{"formula": "SiSb", "sg": "C2/m", "xc": "r²SCAN+rVV10", "average Bader charge of Si [e]": 0.06, "average Bader charge of Sb [e]": -0.06}
{"formula": "CsCeBr4", "sg": "Cmcm", "xc": "r²SCAN+U", "average Bader charge of Cs [e]": 0.88, "average Bader charge of Ce [e]": 2.00, "average Bader charge of Br [e]": -0.72}
{"formula": "BaSrZnIn", "sg": "F-43m", "xc": "r²SCAN", "average Bader charge of Ba [e]": 1.06, "average Bader charge of Sr [e]": 1.28, "average Bader charge of Zn [e]": -0.90, "average Bader charge of In [e]": -1.44}
{"formula": "RhPtCuSn", "sg": "F-43m", "xc": "r²SCAN", "average Bader charge of Rh [e]": -0.43, "average Bader charge of Pt [e]": -0.84, "average Bader charge of Cu [e]": 0.29, "average Bader charge of Sn [e]": 0.97}
{"formula": "Y3Zn2Ga7", "sg": "Cmmm", "xc": "r²SCAN", "average Bader charge of Y [e]": 1.60, "average Bader charge of Zn [e]": -0.45, "average Bader charge of Ga [e]": -0.56}
{"formula": "CaMgAgGe2", "sg": "I-4m2", "xc": "r²SCAN", "average Bader charge of Ca [e]": 1.42, "average Bader charge of Mg [e]": 1.56, "average Bader charge of Ag [e]": -0.56, "average Bader charge of Ge [e]": -1.21}
{"formula": "La3Cu4P4", "sg": "Immm", "xc": "r²SCAN", "average Bader charge of La [e]": 1.48, "average Bader charge of Cu [e]": -0.05, "average Bader charge of P [e]": -1.06}
{"formula": "NiFe2Ti3(PO4)6", "sg": "P1", "xc": "r²SCAN+U", "average Bader charge of Ni [e]": 1.47, "average Bader charge of Fe [e]": 1.59, "average Bader charge of Ti [e]": 2.49, "average Bader charge of P [e]": 3.90, "average Bader charge of O [e]": -1.48}